Sr2Au3In6 (P-62m) by DFT (r2SCAN) => DOS(EF) 0.33 per eV per atom
CaFeGe2O6 (C2/c), (010) surface, ending in 2 O over Ca, from the bulk band edges by r2SCAN+U => surface EA 3.6 eV
BaMgF4 (Cmc21) by DFT (r2SCAN) => net spin moment 0.0 μB per atom
Sn2Mn6ScGe4 (P6/mmm, hexagonal) by DFT (r2SCAN) => absolute value of the spin moment μS at the Mn site (SOC included) 2.59 μ_B
Li2Ti3O7 (P21/m) by DFT (r2SCAN) => net spin moment 0.0 μB per atom
HgAg2SiSe2S2 (C2, monoclinic) by r2SCAN + SOC (remark: The undoped crystal's own electrons and holes change the coefficient by 10 μV/K or more up to 10¹⁸ per cm³ at 600 K and up to 10¹⁹ at 900 K, and the second set's often at heavier doping and lower temperature too. Those values, of which some even have their sign reversed, hang on the gap, and on giving electrons and holes the same relaxation time. r2SCAN usually makes a gap too narrow. HSE06 gives these bands a gap of 1.25 eV) => undoped Seebeck coefficient at 600 K -369 μV K⁻¹, undoped Seebeck coefficient at 900 K -261 μV K⁻¹
Zr8Hf3ScCsN16 (R3m, rhombohedral) by DFT (r2SCAN) => modulus of rigidity 32 GPa, modulus of elasticity in tension 84 GPa
MnCuSeS (R3m, rhombohedral) by DFT (r2SCAN) => ρλ product along the least favorable axis 35.5 ×10⁻¹⁶ Ω m²
Ti3MoSi2 (Fmm2), +2% uniaxial strain along [010], other dimensions held by hybrid DFT (HSE06) => lowest optical phonon frequency at Γ (imaginary shown as negative) 164.4 cm⁻¹
(101)-oriented InZn2AgTe4 surface (I-42m, tetragonal), terminated by a half-occupied layer of Ag over Te, from the bulk band edges by r2SCAN+rVV10 => surface ionization potential 5.2 eV
GaBiSr2S5 (Cmc21, orthorhombic) by r2SCAN+rVV10 => average self-force constant of Sr 72 N/m, average self-force constant of Bi 123 N/m, average self-force constant of Ga 171 N/m, average self-force constant of S 101 N/m
TiSc2CoO6 (R3, rhombohedral), evaluated at temperature T = 300 K by r2SCAN+U => phononic part of the thermal conductivity for heat flow along the crystallographic a axis 8.2 W m-1 K-1, lattice contribution to the b-axis thermal conductivity 8.2 W m-1 K-1, κL,c 8.1 W m-1 K-1